* monoclinic MnSb₄ [C2/m, monoclinic], 121Sb Mössbauer resonance: r²SCAN+rVV10 ⟨δ⟩ relative to InSb -1.61 mm/s
* rhombohedral SnSb₆Te₁₀ [R-3m, rhombohedral], 121Sb Mössbauer resonance: r²SCAN+rVV10 ⟨δ⟩ relative to InSb -6.13 mm/s
* monoclinic Ru₂Nb₂SbAs [Pm, monoclinic], 121Sb Mössbauer resonance: r2SCAN ⟨δ⟩ relative to InSb 2.86 mm/s
* tetragonal ZrY₄Sb₅ [I4/m, tetragonal], 121Sb Mössbauer resonance: r²SCAN+rVV10 ⟨δ⟩ relative to InSb 1.50 mm/s
* triclinic Au₈CaSb₃ [P1, triclinic], 121Sb Mössbauer resonance: r2SCAN ⟨δ⟩ relative to InSb -4.10 mm/s
* orthorhombic Ba₄Sb₄Se₁₁ [Pnnm, orthorhombic], 121Sb Mössbauer resonance: r²SCAN+rVV10 ⟨δ⟩ relative to InSb -4.56 mm/s
* Ca2MnSbO6 [P-1], 121Sb Mössbauer spectrum: r2SCAN ⟨δ⟩ relative to InSb 7.96 mm/s
* tetragonal Ni₄Zr₂HfSb₄ [I-42m, tetragonal], 121Sb Mössbauer resonance: r2SCAN ⟨δ⟩ relative to InSb 2.21 mm/s
* trigonal BiSb₂ [P-3m1, trigonal], 121Sb Mössbauer resonance: r²SCAN+rVV10 ⟨δ⟩ relative to InSb -2.62 mm/s
* tetragonal SnCu₄Ba₂Sb₃ [P-4m2, tetragonal], 121Sb Mössbauer resonance: r2SCAN ⟨δ⟩ relative to InSb 0.83 mm/s
* Ca7Sb3O2 [I4/mmm], 121Sb Mössbauer spectrum: r2SCAN ⟨δ⟩ relative to InSb 1.87 mm/s
* Sr8Sb5At [I-4], 121Sb Mössbauer spectrum: r²SCAN+rVV10 ⟨δ⟩ relative to InSb 1.46 mm/s
* tetragonal Zn₃La₄Sb₈ [I-42m, tetragonal], 121Sb Mössbauer resonance: r²SCAN+rVV10 ⟨δ⟩ relative to InSb -0.06 mm/s
* monoclinic Sc₆Sb₅Te [C2/m, monoclinic], 121Sb Mössbauer resonance: r²SCAN+rVV10 ⟨δ⟩ relative to InSb 1.42 mm/s